DFT results

According to r2SCAN, Li2Np2VS6 in #12 has a conventional cell volume (22 atoms) of 468.6 Å³ and a volume per atom of 21.30 Å³.
According to r²SCAN+U, Ba2CuAmO6 in #87 has a cell volume V (Z = 2) of 290.8 Å³.
At the HSEsol level, BaCaMgTe3 in #63 shows a volume of the conventional unit cell (24 atoms) of 804.0 Å³.
At the r2SCAN level, YCo2BGe in #107 shows a unit cell volume (10 atoms) of 134.7 Å³.
At the PBEsol level, TiAl2 in #194 shows a unit cell volume of 188.2 Å³ and a number of atoms in the cell of 12.
According to r2SCAN, tolovkite (IrSbS) in #198 has a volume of the conventional unit cell of 224.1 Å³, a number of atoms in the cell of 12 and a volume per atom of 18.68 Å³.
At the r2SCAN level, TiCuGeAs in #129 shows a unit cell volume of 121.3 Å³ and a number of formula units Z of 2.
According to r²SCAN+D3(BJ), 3R-WS2 has a unit cell volume (hexagonal axes) of 161.6 Å³ and a number of atoms in the cell of 9.
According to PBE, NiAs-type NiTe has a unit cell volume of 76.38 Å³ and a number of atoms in the cell of 4.
At the GFN1-xTB (tight binding) level, Ag4BrCl3 in #215 shows a unit cell volume (8 atoms) of 229.2 Å³.
At the r2SCAN level, NaSnP in #160 shows a unit cell volume (hexagonal axes, Z = 3) of 233.7 Å³.
According to r2SCAN, Sr2Ta2O7 in #63 has a unit cell volume (Z = 4) of 616.4 Å³.
According to PBEsol, chalcopyrite MgGeP2 has a unit cell volume of 350.6 Å³ and a number of atoms in the cell of 16.
According to r²SCAN+D3(BJ), C6H5FN2 in #2 has a unit cell volume (28 atoms) of 280.1 Å³.
According to AM05, Sr2InO4 in #139 has a unit cell volume (14 atoms) of 215.5 Å³.
At the HSE06 level, Sc2PAs in #194 shows a conventional cell volume of 158.7 Å³ and a number of atoms in the cell of 8.
According to HSE06, Ni2O(SO4) in #12 has a volume of the conventional unit cell (32 atoms) of 392.3 Å³ and a volume per atom of 12.26 Å³.
According to PBE+D3(BJ), B1 CdS has a cell volume V of 160.0 Å³ and a number of formula units Z of 4.
According to WC, Sc5InN6 in #12 has a unit cell volume (24 atoms) of 275.4 Å³.
According to r²SCAN+rVV10, Na3Tl5I8 in #166 has a cell volume V (hexagonal axes, 48 atoms) of 1860 Å³.
At the r2SCAN level, brownmillerite Sr2In2O5 in #46 shows a unit cell volume of 561.6 Å³ and a number of formula units Z of 4.
At the r²SCAN+rVV10 level, K2Dy2PaS6 in #12 shows a cell volume (Z = 2) of 616.4 Å³.
According to r2SCAN, alpha-Al2O3 in R-3c has a conventional cell volume (hexagonal axes, 30 atoms) of 255.0 Å³ and a volume per atom of 8.500 Å³.
At the r2SCAN level, YPtAl in #198 shows a unit cell volume (12 atoms) of 265.7 Å³.
According to r2SCAN, CsSn2BS6 in #1 has a cell volume (20 atoms) of 525.0 Å³ and a volume per atom of 26.25 Å³.
According to HSE06, SbTe2 in #12 has a conventional cell volume of 387.4 Å³, a number of formula units Z of 4 and a volume per atom of 32.29 Å³.
At the HSE06+D3 level, C8H16N2O8S2 in #2 shows a volume of the conventional unit cell (Z = 1) of 326.6 Å³.
According to PBE, MnFeAs in #129 has a volume of the unit cell of 80.76 Å³ and a number of atoms in the cell of 6.
At the r²SCAN+rVV10 level, Ba2MgSe3 in #62 shows a conventional cell volume of 735.1 Å³ and a number of formula units Z of 4.
According to PBE, Ba3Co(CN)3 in P63/m has a volume of the conventional unit cell (Z = 2) of 416.4 Å³.
At the r²SCAN+U level, MgMn4O8 in #44 shows a conventional cell volume of 287.6 Å³ and a number of atoms in the cell of 26.
At the r2SCAN level, Ti2PdNi3Al2 in #156 shows a volume of the conventional unit cell of 110.1 Å³ and a number of atoms in the cell of 8.